First-principles data

formula & symmetry & system & functional & remark & result & experimental value \\
\hline
monoclinic Ba$_4$H$_4$Se$_4$I$_3$Br & Cm & - & PBEsol+D3(BJ) & - & hole mass (harmonic mean over directions) 2.157 m_e & - \\
fcc Ar & Fm-3m & at 8 GPa & rMGGAC & - & hole mass (harmonic mean over directions) 1.465 m_e & - \\
orthorhombic TaSn$_2$FeO$_8$ & Immm & - & PBEsol & not the ground state; doubtful & hole mass (harmonic mean over directions) 2.214 m_e & - \\
SrZrRhAl & F-43m & - & mBJ & - & hole mass (harmonic mean over directions) 0.264 m_e & - \\
B7PAs2Sb4 & R3m & - & r2SCAN & - & hole mass (harmonic mean over directions) 0.247 m_e & - \\
rock-salt NaF & Fm-3m & - & PBEsol & - & hole mass (harmonic mean over directions) 2.335 m_e & - \\
AgAlSiTe2Se2 & C2 & - & PBEsol & - & hole mass (harmonic mean over directions) 0.277 m_e; shear modulus (Hill average) 19.18 GPa; Young's modulus (Hill average) 48.80 GPa; highest zone-centre vibration of the computed cell 381.9 cm⁻¹; energy of mixing from AgAlSiTe4 and AgAlSiSe4 in the I-4 structure 12.74 meV/atom; Poisson's ratio (Hill average) 0.272 & - \\
orthorhombic HfBa$_2$S$_4$ & Pbam & - & LDA & - & hole mass (harmonic mean over directions) 0.567 m_e & - \\
monoclinic Ta$_2$S$_5$ & C2/c & - & r2SCAN & - & hole mass (harmonic mean over directions) 0.458 m_e & - \\
monoclinic AlInSe$_2$ & C2/c & - & AK13 & - & hole mass (harmonic mean over directions) 0.473 m_e & - \\
cubic SrBaSi & F$\bar{4}$3m & - & TASK & doubtful & hole mass (harmonic mean over directions) 0.807 m_e & - \\
rhombohedral B$_5$PAs$_3$Sb & R3m & -1% (0001) biaxial strain & PBEsol & doubtful: the gap is so narrow that the bands may be inverted & hole mass (harmonic mean over directions) 0.298 m_e & - \\
BaPb2S3 & P-3m1 & - & HLE17 & doubtful & hole mass (harmonic mean over directions) 0.444 m_e & - \\
monoclinic Ge$_2$H$_2$Cl$_4$ & P2$_1$/c & - & LDA & - & hole mass (harmonic mean over directions) 1.735 m_e & - \\
rhombohedral Al$_4$HgSb$_4$S & R3m & - & PBEsol & doubtful: the gap is so narrow that the bands may be inverted & hole mass (harmonic mean over directions) 0.150 m_e & - \\
orthorhombic Mg$_3$CdS$_3$Se & Amm2 & - & MS2 & - & hole mass (harmonic mean over directions) 0.537 m_e & - \\
GdLuO3 & P-3m1 & 2 + 2 superlattice & WC & - & hole mass (harmonic mean over directions) 0.992 m_e; largest spin moment on one atom 6.879 μB & - \\
monoclinic POF & P2$_1$ & [001] axis strained uniaxially by +2.4% & rVV10 & doubtful & hole mass (harmonic mean over directions) 1.212 m_e & - \\
orthorhombic SnAuYS$_3$ & Cmcm & +0.75% (001) biaxial strain & r2SCAN & - & hole mass (harmonic mean over directions) 0.368 m_e; energy relative to the unstrained cell 0.653 meV/atom; mean in-plane stress, positive in tension 0.627 GPa & - \\
cubic AuLuBa$_2$O$_6$ & Fm$\bar{3}$m & - & r2SCAN & doubtful & hole mass (harmonic mean over directions) 2.606 m_e & - \\
Li2SiTeO6 & R3 & - & PBEsol & - & hole mass (harmonic mean over directions) 3.091 m_e; shear modulus (Hill average) 42.12 GPa; Young's modulus (Hill average) 109.7 GPa; elastic constant C11 298.8 GPa; elastic constant C12 108.7 GPa & - \\
triclinic C$_6$H$_4$F$_8$N$_2$O$_6$ & P$\bar{1}$ & (100)-plane biaxial strain: +1.6%, cell clamped out of plane & r²SCAN+D3(BJ) & doubtful & hole mass (harmonic mean over directions) 7.551 m_e & - \\
ZnTe & P6422 & - & PBEsol & - & hole mass (harmonic mean over directions) 0.103 m_e & ZnTe (F-43m): hole mass = 0.6 m_e (300 K) \\
orthorhombic MnCdS$_2$ & Pmm2 & - & AK13 & not the ground state & hole mass (harmonic mean over directions) 0.682 m_e; largest spin moment on one atom 4.543 μB & - \\